crystal & space group & method & remark & result \\
\hline
NiCuSn2 & P21/m & DFT-r2SCAN & - & N(E$_{F}$) including spin-orbit coupling 0.35 per eV per atom \\
Sr3Sn2Se2S3 & R-3m & DFT-r2SCAN & - & formation energy -1.57 eV per atom \\
Ba$_{3}$Cd$_{2}$In$_{3}$ & Cmcm, orthorhombic & r2SCAN+rVV10 & the magnetic order is undecided & magnetic moment 0.06 Bohr magnetons per atom \\
Tl$_{6}$SeI$_{4}$ & P4/mnc, tetragonal & r2SCAN+rVV10 & - & electron effective mass m* 0.24 mₑ \\